First-principles data

Calculations on Ti₅ON₄ (space group C2/m) with r²SCAN yield a magnetic moment of 0.00 μB per formula unit.

With PBEsol, we obtain for Ta₂WAu (space group P4/nmm) a total spin moment of 0.00 μB/formula unit.

With r²SCAN, we obtain for Ti3Co2Cu (space group P-3m1) (remark: another spin order may be lower) a total spin moment of 0.87 μB per formula unit.

Calculations on Ni₂Pd₆CuAu₃Al₆ (space group Cm) with r²SCAN yield a total magnetic moment of 0.00 μB per formula unit.

With r²SCANh, we obtain for Ca8Mg8(NO4)(AsO4)7F8 (space group C2) a total magnetic moment per formula unit of 0.00 μB.

With HSE06, we obtain for Sr₃P₂O₂S₆ (space group P3̄m1) a magnetic moment per formula unit of 0.00 μB.

Calculations on Sr(OH)₂ (space group Aea2) with r²SCAN yield a total spin moment of 0.00 μB per formula unit.

With r²SCAN, we obtain for CaSi2Sb (space group P21) a magnetic moment per formula unit of 0.00 μB.

Calculations on Cu₃Ga (space group P6₃/mmc) with r²SCAN+rVV10 yield a total magnetic moment per formula unit of 0.00 μB.

Calculations on Gd₂MnC₂Br (space group Amm2) with r²SCAN+rVV10 (remark: the magnetic order is undecided) yield a total spin moment per formula unit of 0.00 μB.

With r²SCAN, we obtain for BaMgIn (space group Imm2) a total spin moment of 0.20 μB/formula unit.

With r²SCAN+rVV10, we obtain for K2CuCl4·2H2O (space group P42/mnm) a total magnetic moment per formula unit of 1.00 μB.

With r²SCAN+rVV10, we obtain for RhOSe (space group P-3) (remark: the magnetic order is undecided) a magnetic moment per formula unit of 0.20 μB.

Calculations on NpGa₂Ge (space group P4/mmm) with r²SCAN yield a magnetic moment of 0.00 μB/formula unit.

With r²SCAN+rVV10, we obtain for La₃Pt₂ (space group R3̄) a magnetic moment of 0.00 μB/formula unit.

With r²SCAN, we obtain for HfTaPS (space group Imm2) a magnetic moment of 0.00 μB/formula unit.